Simulation summary

Zn3BeS4 (space group #215) was studied in DFT (r2SCAN) (remark: signs depend on the cell's orientation), where its r41^ion equals -0.22 pm/V. Zn4ThTi5O16 (space group #8) was studied in r2SCANh, where its calculated electronic band gap equals 3.39 eV. Within a dielectric-dependent hybrid + spin-orbit coupling, AgTaO3/PbTiO3 on SrTiO3(001) is found to have a valence band offset (first layer relative to the second layer) of -0.567 eV, a calculated band gap of the first layer of 3.285 eV and a calculated band gap of the second layer of 2.410 eV. A sheet of CuAsO2 (space group #2) (2 ML) was studied in r2SCAN+D3(BJ), where its calculated electronic band gap equals 1.69 eV. Within hybrid DFT (HSE06), the (010) surface of PbSn2Te3 (space group Immm) (6.3 Å film) is found to have a calculated lowest direct bandgap of 1.165 eV. Within DFT (r2SCAN), Y2CuZn3Al4 (space group #115) is found to have an avg. Bader charge (Y) of 1.64 e, an avg. Bader charge (Cu) of -1.44 e, an avg. Bader charge (Zn) of -1.78 e and an avg. Bader charge (Al) of 0.88 e. Within r2SCAN+rVV10, C4H12CuN10O8 (space group #14) is found to have an effective density of states in the valence band at 300 K of 6.8e+20 per cm³, a splitting between the top valence band and the next same-spin band of 0.00 eV and a magnitude of the VBM offset between spin channels of 0.74 eV. Ra2YbTaO6 (space group #225) was studied in DFT (r2SCAN), where its O 2p electron count per atom (filled states) equals 5.1 and its centroid of the occupied O 2p PDOS (E_VBM = 0) equals -2.10 eV. Within DFT (r2SCAN), HfZr2Zn2 (space group #127) is found to have a hyperbolic bandwidth of 0.00 eV and an interband ε_2 averaged over 800–2500 nm of 31. TlHoTe2 (space group #166) was studied in r2SCAN+rVV10, where its rms vibrational amplitude of thallium along a single axis at T = 0 K equals 0.045 Å, its rms vibrational amplitude of holmium along a single axis at T = 0 K equals 0.037 Å and its rms vibrational amplitude of tellurium along a single axis at T = 0 K equals 0.040 Å. Within r2SCAN + spin-orbit coupling, electrons in Hf3PN6 (space group Cmc21) (remark: The undoped crystal's own electrons and holes change the coefficient by 10 μV/K or more up to 10²¹ per cm³ at 300 K, up to 10²¹ at 600 K and up to 10²¹ at 900 K, and the second set's often at heavier doping and lower temperature too. Those values, of which some even have their sign reversed, hang on the overlap, and on giving electrons and holes the same relaxation time. r2SCAN can close a real gap. HSE06 gives these bands no gap) is found to have a largest ratio of power factor to scattering time at 300 K of 0.025 ×10¹⁰ W/(m K² s), a largest ratio of power factor to scattering time at 600 K of 0.071 ×10¹⁰ W/(m K² s) and a largest ratio of power factor to scattering time at 900 K of 0.15 ×10¹⁰ W/(m K² s). ZnSnF4 (space group #2) was studied in DFT (r2SCAN), where its largest phonon frequency in the Brillouin zone equals 504 cm⁻¹, its highest LO phonon frequency at Γ equals 502 cm⁻¹, its centroid of the phonon DOS equals 219 cm⁻¹, its Debye characteristic temperature from the first moment of the phonon spectrum equals 420 K, its width of the widest forbidden frequency range between phonon bands equals 0 cm⁻¹ and its E_ZPE equals 40.7 meV per atom. Ba2IrO3(010) surface (space group #71) (d_slab = 4.0 Å) was studied in DFT (r2SCAN), where its DOS within ~0.2 eV of E_F equals 0.505 states/eV per atom. Within HSE06 + spin-orbit coupling, electrons in NaAuF4 (space group #140) is found to have a largest ratio of power factor to scattering time at 300 K of 23 ×10¹⁰ W/(m K² s), a largest ratio of power factor to scattering time at 600 K of 35 ×10¹⁰ W/(m K² s) and a largest ratio of power factor to scattering time at 900 K of 36 ×10¹⁰ W/(m K² s). Within r2SCAN+rVV10, cubic NaCl(100)/γ-AgI(110) is found to have an ideal work of separation of 0.135 J/m2, a shortest nearest-neighbor distance across the interface of 3.31 Å and an interface dipole Δ of 0.252 eV. Within r2SCAN+U, Co2P3O10 (space group #2) is found to have a modulus of rigidity (G) of 24 GPa and a modulus of elasticity of 61 GPa. Electrons in GaAl2N3 (space group Cc) was studied in r2SCAN + spin-orbit coupling, where its Seebeck coefficient at 600 K and a carrier concentration of 1e+18 cm⁻³ equals -530 μV K⁻¹, its Seebeck coefficient at 600 K and a carrier concentration of 1e+19 cm⁻³ equals -339 μV K⁻¹, its Seebeck coefficient at 600 K and a carrier concentration of 1e+20 cm⁻³ equals -177 μV K⁻¹ and its Seebeck coefficient at 600 K and a carrier concentration of 1e+21 cm⁻³ equals -58 μV K⁻¹. Within r2SCAN+rVV10, Sr6P2ON (space group #12) is found to have a perceptual lightness L* of 49, an a* of -1, a CIELAB b* of -15 and a CIE 1976 a,b chroma of 15. Within r2SCAN+rVV10, ordered PrTe0.5S0.5 (space group #160) is found to have a volume of 28.2 Å^3/atom. Within DFT (r2SCAN), Ca2La3NpN6 (space group #2) is found to have a neptunium site moment of 1.82 μB. MgRuO4 (space group #14) (300 K) was studied in DFT (r2SCAN), where its phonon thermal conductivity in the a direction inside one 100 nm grain equals 4.8 W/mK, its lattice thermal conductivity along the b axis within a single 100 nm grain equals 6.9 W/mK and its lattice contribution to the thermal conductivity along c within one grain of size 100 nm equals 8.8 W/mK. Within r2SCAN with HSE06 band edges, v(O) in Hf3GeO8 (space group #121) (crystallographic site 8i, (x, y, z) = (0.21, 0.21, 0.41)) is found to have a transition level (0/2+) above E_v of 2.88 eV and a transition level (0/2+) below E_c of 3.50 eV. Within DFT (r2SCAN), Ti2MoRu (space group #123) is found to have a Mo NQCC (absolute value) of 0.879 MHz, a highest nuclear quadrupole resonance frequency of molybdenum of 0.264 MHz, a principal EFG component V_zz at the Ru site of 3.05 ×10²¹ V/m², an EFG asymmetry (Ru) of 0.00, a Ru NQCC (absolute value) of 34.0 MHz and a highest nuclear quadrupole resonance frequency of ruthenium of 10.2 MHz. Within r2SCAN+D4, Li2AuBi (space group #62) is found to have a total magnetic moment per atom of 0.00 μ_B/atom.